DFT results

Zn<sub>2</sub>IrLa<sub>2</sub> in C2/m / DFT-r2SCAN / E<sub>hull</sub> 12 meV per atom / E<sub>coh</sub> per atom 4.15 eV per atom / DOS at E<sub>F</sub> 0.70 per eV per atom / band value of the electronic specific heat coefficient 8.25 mJ/(mol K²) / crystallographic density D<sub>x</sub> 8.14 g/cm3 / ΔH<sub>f</sub> (incl. SOC) -0.550 eV per atom
Sr2PtAg in P21/m / DFT-r2SCAN / E<sub>hull</sub> 0.0 meV per atom / E<sub>coh</sub> per atom 3.66 eV per atom / DOS at E<sub>F</sub> 0.37 per eV per atom / band value of the electronic specific heat coefficient 3.48 mJ/(mol K²) / crystallographic density D<sub>x</sub> 6.96 g/cm3 / ΔH<sub>f</sub> (incl. SOC) -0.589 eV per atom
C15 Pt<sub>2</sub>Ca in Fd-3m / DFT-r2SCAN / E<sub>hull</sub> 0.0 meV per atom / E<sub>coh</sub> per atom 5.51 eV per atom / DOS at E<sub>F</sub> 0.68 per eV per atom / band value of the electronic specific heat coefficient 4.80 mJ/(mol K²) / crystallographic density D<sub>x</sub> 12.76 g/cm3 / ΔH<sub>f</sub> (incl. SOC) -1.002 eV per atom
SnCuPt<sub>3</sub> in C2/c / DFT-r2SCAN / E<sub>hull</sub> 56 meV per atom / E<sub>coh</sub> per atom 5.14 eV per atom / DOS at E<sub>F</sub> 0.39 per eV per atom / band value of the electronic specific heat coefficient 4.55 mJ/(mol K²) / crystallographic density D<sub>x</sub> 16.38 g/cm3 / ΔH<sub>f</sub> (incl. SOC) -0.266 eV per atom